{"formula": "barium iridate (BaIrO3)", "sg": "C2/c", "case": "point defect Va_Ba^{0}, 8f site at (0.01, 0.33, 0.59), Ba-rich conditions", "xc": "DFT (r2SCAN)", "unrelaxed formation energy [eV]": 7.13, "change of net moment [μB]": 2}
{"formula": "CsCdAlF6", "sg": "Imma", "xc": "r²SCAN + SOC", "valence spin splitting [meV]": 0.00, "valence spin splitting coefficient α [eV Å]": 0.00, "conduction spin splitting [meV]": 0.00, "conduction spin splitting coefficient α [eV Å]": 0.00}
{"formula": "Mg5Al", "sg": "P-62m", "xc": "DFT (r2SCAN)", "mean interband ε2 from 800 to 2500 nm": 73}
{"formula": "Sr6Y2Ga4O15", "sg": "C2", "case": "point defect La_Sr, 2b (0 0.94 0.5), allowed μi giving the lowest defect E_form", "xc": "r²SCAN with HSE06 band edges", "remark": "further charges may be stable", "formation energy with Fermi level in mid gap [eV]": -0.88}
{"formula": "m-zirconia", "case": "point defect Va_O, on the 4e position, fractional coordinates 0.43, 0.17, 0.66", "xc": "hybrid DFT (HSE06)", "remark": "further charges may be stable", "zero phonon line (hole capture at charge +1) [eV]": 3.72, "relaxation energy (hole capture at charge +1) [eV]": 1.18, "mean phonon energy (hole capture at charge +1) [meV]": 54, "lower bound on the Huang Rhys factor (hole capture at charge +1)": 22.0, "classical barrier to nonradiative capture (hole capture at charge +1) [eV]": 1.36, "emission peak if radiative (hole capture at charge +1) [eV]": 2.54}
{"formula": "Rb4MnSbCl12", "sg": "P4/mmm", "xc": "r²SCAN+U+rVV10 shifted to the HSE06 gap", "computed onset above band gap [eV]": 0.16, "onset of direct absorption at 10 per μm [eV]": 2.46, "direct absorption at 589 nm [per μm]": 0.16, "efficiency of an ideal solar cell 0.5 μm thick by direct absorption [%]": 17.2}
{"formula": "Li4RuH6", "sg": "R-3c", "case": "point defect Va_Li^{0} (8-fold site), 44-atom cell, chemical potentials of the pure elements", "xc": "DFT-PBEsol", "formation energy [eV]": 3.01}
{"formula": "BaZn3Ga", "sg": "I4mm", "case": "(100) surface, film 6.7 angstroms in thickness", "xc": "DFT-PBEsol", "remark": "doubtful", "density of states within about 0.2 eV of the Fermi level [states/eV per atom]": 0.637}
{"formula": "CaLa2Pd2", "sg": "P4/mbm", "xc": "DFT (r2SCAN)", "resistivity times mean free path along worst axis [×10⁻¹⁶ Ω m²]": 19.2}
{"formula": "CaMg4S5", "sg": "C2/m", "xc": "DFT (r2SCAN)", "electron Frohlich coupling": 1.82, "electron polaron binding [meV]": 87, "electron polaron mass [m_e]": 0.78, "hole Frohlich coupling": 2.43, "hole polaron binding [meV]": 118, "hole polaron mass [m_e]": 1.8}
{"formula": "Mg3RhGa3", "sg": "C2/m", "xc": "DFT (r2SCAN)", "states at the Fermi level per eV per atom of its element (Rh 4d)": 0.41, "states at the Fermi level per eV per atom of its element (Ga 4s)": 0.059, "states at the Fermi level per eV per atom of its element (Ga 4p)": 0.46}
{"formula": "Ti0.5Re0.5", "sg": "P63/mmc", "case": "random alloy", "xc": "DFT (r2SCAN)", "remark": "The cell didn't keep the structure that is given, since the atoms of one kind of site moved 0.41 Å together, its atoms lie 0.37 Å (rms) from their sites and it was strained by 11%, so its values are those of a distorted form", "volume [Å³/atom]": 15.2}